compound & symmetry & case & functional & result \\
\hline
Cd$_{5}$S$_{8}$Zn$_{3}$ & P3m1 & gallium replacing cadmium (Ga$_\text{Cd}$) (site 2 of 5), site fraction 1/15 & SevenNet-l3i5 (machine-learned potential) & substitutional energy -0.15 eV \\
Sc2O3 & R-3c & - & r2SCAN & net magnetic moment μ 0.00 Bohr magnetons per atom \\
PRhZr & Pnma & - & r2SCAN & compressive thermal stress along a per unit temperature rise in a fixed cell at 300 K 5.2 MPa/K; compressive thermal stress along b per unit temperature rise in a fixed cell at 300 K 5.2 MPa/K; thermal pressure slope ∂P$_{th}$/∂T along c at 300 K 5.6 MPa/K \\
La4Co2Sn5 & C2/m & (20-1) surface, ending in Sn over La & r2SCAN & workfunction 3.06 eV \\
barium trifluoromethanesulfonate & C2/c & - & r2SCAN+rVV10 & elastic constant C$_{11}$ 36.6 GPa; elastic constant C$_{12}$ 6.2 GPa; elastic constant C$_{13}$ 6.2 GPa; elastic constant C$_{22}$ 40.3 GPa; elastic constant C$_{23}$ 10.1 GPa; elastic constant C$_{33}$ 36.1 GPa \\
AmAgZnP2 & P3m1 & - & r2SCAN & mean Bader basin volume V$_{Bader}$ of Am 20.3 Å³; mean Bader basin volume V$_{Bader}$ of Ag 19.0 Å³; mean Bader basin volume V$_{Bader}$ of Zn 14.1 Å³; mean Bader basin volume V$_{Bader}$ of P 22.6 Å³ \\
Be2PN3 & Cmc21 & - & r2SCAN & average self-force constant of Be 228 N/m; average self-force constant of P 788 N/m; average self-force constant of N 441 N/m \\
GaGeNSr$_{2}$ & P2$_{1}$/m & calculated at 600 K & r2SCAN & κ$_{ph}$ 1.9 W m-1 K-1; κ$_{L}$ (isotopically pure) 1.9 W m-1 K-1; lattice thermal conductivity including grain-boundary scattering (100 nm grains) 1.5 W m-1 K-1; thermal diffusivity due to phonons 1.1 mm²/s; C$_{V}$ 1.73 MJ/(m³ K); heat-capacity-weighted anharmonic phonon linewidth as a percentage of frequency 4.3 \\
Ru2Si on Si(001), with segregated Ba & - & - & r2SCAN & interface energy E$_{int}$ -0.39 J/m² \\
MnPd$_{7}$ & Fm$\bar{3}$m & at the lattice parameters of MnFe$_{7}$ & MACE-MPA-0 (machine-learned potential) & lowest q = 0 optical phonon frequency ν$_{opt}$ (minus sign if imaginary) 142.7 cm-1 \\
HgZnS2 & Pmn21 & at 300 K & r2SCAN & κ$_{ph}$ 1.3 W m-1 K-1; κ$_{L}$ (isotopically pure) 1.4 W m-1 K-1; lattice thermal conductivity including grain-boundary scattering (100 nm grains) 0.97 W m-1 K-1; thermal diffusivity due to phonons 0.79 mm²/s; C$_{V}$ 1.70 MJ/(m³ K); heat-capacity-weighted anharmonic phonon linewidth as a percentage of frequency 3.7 \\
Ga$_{4}$Ru$_{2}$Y$_{3}$ & C2/m & - & r2SCAN & resistivity–mean free path product along the worst axis 36.2 ×10⁻¹⁶ Ω m² \\